* CaCr2O4 (Pmmn), at 300 K: r²SCAN+U median MFP of heat-carrying phonons 64 nm, median v_g (heat carriers) 4.5 km/s, τ_median of heat-conducting phonons 12 ps
* CoF2 (Pa-3), at 600 K: r²SCAN+U median MFP of heat-carrying phonons 5.1 nm, median v_g (heat carriers) 2.9 km/s, τ_median of heat-conducting phonons 1.6 ps
* SnZnMgSe4 (I-4), calculated at 300 K: r²SCAN+rVV10 median MFP of heat-carrying phonons 71 nm, median v_g (heat carriers) 1.9 km/s, τ_median of heat-conducting phonons 34 ps
* GdSI (Pmmn), calculated at 600 K: r²SCAN+rVV10 median MFP of heat-carrying phonons 3.2 nm, median v_g (heat carriers) 1.5 km/s, τ_median of heat-conducting phonons 2.2 ps
* CuNiFeF6 (P42nm), at 300 K: r²SCAN+U median MFP of heat-carrying phonons 7.8 nm, median v_g (heat carriers) 2.7 km/s, τ_median of heat-conducting phonons 2.6 ps
* CrAlGeO6 (P4_2nm), calculated at 300 K: r²SCAN+U median MFP of heat-carrying phonons 54 nm, median v_g (heat carriers) 5.0 km/s, τ_median of heat-conducting phonons 9.5 ps
* Ca3Sb2 (P-3m1), calculated at 300 K: r²SCAN+rVV10 median MFP of heat-carrying phonons 20 nm, median v_g (heat carriers) 2.7 km/s, τ_median of heat-conducting phonons 7.6 ps
* NiNa4TeO6 (P-1), calculated at 600 K: r²SCAN+U median MFP of heat-carrying phonons 6.6 nm, median v_g (heat carriers) 3.2 km/s, τ_median of heat-conducting phonons 2.1 ps